Sc2Sb [P4/nmm, No. 129]; r2SCAN; Sc 3d PDOS at EF (states/eV/Sc atom) 0.83; Sb 5s PDOS at EF (states/eV/Sb atom) 0.004; Sb 5p PDOS at EF (states/eV/Sb atom) 0.059
Sm3Os2O10 [P-1, No. 2]; r2SCAN; Sm 5d PDOS at EF (states/eV/Sm atom) 0.048; Os 5d PDOS at EF (states/eV/Os atom) 0.74; O 2p PDOS at EF (states/eV/O atom) 0.14
NiIr5 [Cm, No. 8]; r2SCAN; Ni 3d PDOS at EF (states/eV/Ni atom) 1.23; Ir 5d PDOS at EF (states/eV/Ir atom) 1.05
YNiAl3 [Pnma, No. 62]; r2SCAN; Y 4d PDOS at EF (states/eV/Y atom) 0.69; Ni 3d PDOS at EF (states/eV/Ni atom) 0.32; Al 3p PDOS at EF (states/eV/Al atom) 0.22